{"compound": "Sr2(Se2O5)(SeO3)", "space_group": "P-1", "method": "r2SCAN meta-GGA", "elastic constant C44 [GPa]": 13.9, "elastic constant C55 [GPa]": 29.0, "elastic constant C66 [GPa]": 12.2, "elastic constant C14 [GPa]": -1.1, "elastic constant C15 [GPa]": -7.3, "elastic constant C16 [GPa]": 1.0}
{"compound": "Cu2 La2 Mg3", "space_group": "C2/m, No. 12", "method": "r2SCAN meta-GGA", "elastic constant C11 [GPa]": 64.8, "elastic constant C12 [GPa]": 46.6, "elastic constant C13 [GPa]": 29.2, "elastic constant C22 [GPa]": 76.8, "elastic constant C23 [GPa]": 29.2, "elastic constant C33 [GPa]": 87.6}
{"compound": "Ba1 N1 Pt1", "space_group": "P4₂/mmc, No. 131", "method": "r2SCAN meta-GGA", "elastic constant C11 [GPa]": 249, "elastic constant C12 [GPa]": 61.9, "elastic constant C13 [GPa]": 53.4, "elastic constant C33 [GPa]": 126, "elastic constant C44 [GPa]": 33.1, "elastic constant C66 [GPa]": 24.8}
{"compound": "Ca1 Hf1 Pt1", "space_group": "P4/nmm, No. 129", "method": "r2SCAN meta-GGA", "elastic constant C11 [GPa]": 132, "elastic constant C12 [GPa]": 49.6, "elastic constant C13 [GPa]": 52.2, "elastic constant C33 [GPa]": 98.7, "elastic constant C44 [GPa]": 22.3, "elastic constant C66 [GPa]": 30.0}
{"compound": "Bi1 S1", "space_group": "Pnma, No. 62", "method": "r²SCAN+rVV10", "elastic constant C44 [GPa]": 34.5, "elastic constant C55 [GPa]": 19.3, "elastic constant C66 [GPa]": 18.2}
{"compound": "Ag3 Cu1 F7", "space_group": "Cm, No. 8", "method": "r2SCAN meta-GGA", "elastic constant C46 [GPa]": -3.5}
{"compound": "Mg1 O3 Zn2", "space_group": "Cc, No. 9", "method": "r2SCAN meta-GGA", "elastic constant C11 [GPa]": 220, "elastic constant C12 [GPa]": 110, "elastic constant C13 [GPa]": 93.1, "elastic constant C22 [GPa]": 220, "elastic constant C23 [GPa]": 93.0, "elastic constant C33 [GPa]": 239}
{"compound": "P1 S2 Y4", "space_group": "C2/m, No. 12", "method": "r2SCAN meta-GGA", "elastic constant C44 [GPa]": 44.9, "elastic constant C55 [GPa]": 48.2, "elastic constant C66 [GPa]": 40.5, "elastic constant C15 [GPa]": 0.7, "elastic constant C25 [GPa]": 4.2, "elastic constant C35 [GPa]": 4.6}
{"compound": "Ag4ZrSe4", "space_group": "I-42m", "method": "r²SCAN+rVV10", "elastic constant C11 [GPa]": 74.8, "elastic constant C12 [GPa]": 38.5, "elastic constant C13 [GPa]": 41.4, "elastic constant C33 [GPa]": 55.6, "elastic constant C44 [GPa]": 6.2, "elastic constant C66 [GPa]": 23.7}
{"compound": "Tb3Cu4Si4", "space_group": "Immm", "method": "r2SCAN meta-GGA", "elastic constant C44 [GPa]": 69.0, "elastic constant C55 [GPa]": 83.1, "elastic constant C66 [GPa]": 99.4}
{"compound": "PdAuZn", "space_group": "Cm", "method": "r2SCAN meta-GGA", "elastic constant C46 [GPa]": -2.6}
{"compound": "Ir1 Rh2 Sc3 Sn3", "space_group": "P6̄2m, No. 189", "method": "r2SCAN meta-GGA", "elastic constant C11 [GPa]": 211, "elastic constant C12 [GPa]": 120, "elastic constant C13 [GPa]": 110, "elastic constant C33 [GPa]": 128, "elastic constant C44 [GPa]": 58.4}
{"compound": "Ba1 Ca2 Ga2", "space_group": "C2/m, No. 12", "method": "r2SCAN meta-GGA", "elastic constant C46 [GPa]": -3.1}
{"compound": "Al2 Mo1 Zn1", "space_group": "I4̄m2, No. 119", "method": "r2SCAN meta-GGA", "elastic constant C11 [GPa]": 268, "elastic constant C12 [GPa]": 131, "elastic constant C13 [GPa]": 66.8, "elastic constant C33 [GPa]": 304, "elastic constant C44 [GPa]": 115, "elastic constant C66 [GPa]": 157}
{"compound": "Ca4Ta2O9", "space_group": "P-3c1", "method": "r2SCAN meta-GGA", "elastic constant C11 [GPa]": 234, "elastic constant C12 [GPa]": 116, "elastic constant C13 [GPa]": 69.9, "elastic constant C33 [GPa]": 192, "elastic constant C44 [GPa]": 49.3, "elastic constant C14 [GPa]": 10.4}
{"compound": "Bi1 La4 Sb2 Te1", "space_group": "P2/m, No. 10", "method": "r²SCAN+rVV10", "elastic constant C44 [GPa]": 49.2, "elastic constant C55 [GPa]": 49.1, "elastic constant C66 [GPa]": 34.4, "elastic constant C15 [GPa]": -21.1, "elastic constant C25 [GPa]": 20.8, "elastic constant C35 [GPa]": -0.2}